Computed values

LiZr$_{2}$As$_{3}$O$_{12}$ (R-3c) was studied in DFT (r2SCAN), where its E above hull equals 16 meV per atom, its cohesive energy E$_{c}$ equals 5.34 eV atom⁻¹ and its crystal density equals 3.71 g/cm^3.

Sr$_{2}$B$_{5}$O$_{10}$H (P2$_{1}$/c) was studied in DFT (r2SCAN), where its E above hull equals 0.0 meV per atom, its cohesive energy E$_{c}$ equals 6.37 eV atom⁻¹ and its crystal density equals 3.35 g/cm^3.

V$_{2}$CeBaO$_{8}$ (P-3m1) was studied in DFT (r2SCAN), where its E above hull equals 30 meV per atom, its cohesive energy E$_{c}$ equals 6.21 eV atom⁻¹ and its crystal density equals 3.93 g/cm^3.

BiLaNaKO$_{5}$ (P4/nmm) was studied in DFT (r2SCAN), where its E above hull equals 22 meV per atom, its cohesive energy E$_{c}$ equals 4.53 eV atom⁻¹, its crystal density equals 5.46 g/cm^3 and its ΔH$_{f}$ (incl. SOC) equals -2.004 eV atom⁻¹.

Within r2SCAN+rVV10, Ca$_{3}$Cs$_{4}$Cl$_{10}$ (I4/mmm) is found to have an E above hull of 1 meV per atom, a cohesive energy E$_{c}$ of 3.99 eV atom⁻¹ and a crystal density of 3.03 g/cm^3.

Within r2SCAN+U+rVV10, CrK$_{4}$Br$_{6}$ (C2/c) is found to have an E above hull of 3 meV per atom and a crystal density of 3.29 g/cm^3.

FeMnRb$_{2}$H$_{6}$ (P-3m1) was studied in DFT (r2SCAN), where its E above hull equals 0.0 meV per atom, its cohesive energy E$_{c}$ equals 2.55 eV atom⁻¹ and its crystal density equals 3.21 g/cm^3.

Within DFT (r2SCAN), ZrCu$_{2}$Tl$_{2}$Se$_{4}$ (C2/m) is found to have an E above hull of 3 meV per atom, a cohesive energy E$_{c}$ of 3.88 eV atom⁻¹, a crystal density of 7.36 g/cm^3 and a ΔH$_{f}$ (incl. SOC) of -0.760 eV atom⁻¹.

Within r2SCAN+rVV10, C$_{12}$H$_{10}$Br$_{2}$N$_{2}$Zn (P-1) is found to have an E above hull of 202 meV per atom, a cohesive energy E$_{c}$ of 4.93 eV atom⁻¹ and a crystal density of 2.14 g/cm^3.

Within r2SCAN+rVV10, VCuK$_{2}$Te$_{4}$ (Fddd) is found to have an E above hull of 21 meV per atom, a cohesive energy E$_{c}$ of 3.31 eV atom⁻¹, a crystal density of 4.49 g/cm^3 and a ΔH$_{f}$ (incl. SOC) of -0.692 eV atom⁻¹.

Na3AuTe2 (R-3c) was studied in r2SCAN+rVV10, where its E above hull equals 0.0 meV per atom, its cohesive energy E$_{c}$ equals 2.89 eV atom⁻¹, its crystal density equals 4.74 g/cm^3 and its ΔH$_{f}$ (incl. SOC) equals -0.839 eV atom⁻¹.

Within r2SCAN+rVV10, C$_{10}$H$_{6}$O$_{4}$N$_{4}$ (Fmmm) is found to have an E above hull of 213 meV per atom, a cohesive energy E$_{c}$ of 5.38 eV atom⁻¹ and a crystal density of 1.83 g/cm^3.

Within r2SCAN+U, NpFeBaO$_{5}$ (C2/c) is found to have an E above hull of 127 meV per atom and a crystal density of 6.58 g/cm^3.

MnTiO3 (P-1) was studied in r2SCAN+U, where its E above hull equals 61 meV per atom and its crystal density equals 4.47 g/cm^3. In experiments on MnTiO3 (pyrophanite, ilmenite type, R-3), the density is 4.605 g/cm³ (298 K, X-ray diffraction).

BaZnSbF7 (P21/c) was studied in DFT (r2SCAN), where its E above hull equals 54 meV per atom, its cohesive energy E$_{c}$ equals 4.24 eV atom⁻¹, its crystal density equals 5.18 g/cm^3 and its ΔH$_{f}$ (incl. SOC) equals -3.011 eV atom⁻¹.

Within r2SCAN+rVV10, AgRb$_{2}$AsCl$_{6}$ (Fm-3m) is found to have an E above hull of 8 meV per atom, a cohesive energy E$_{c}$ of 3.02 eV atom⁻¹ and a crystal density of 3.50 g/cm^3.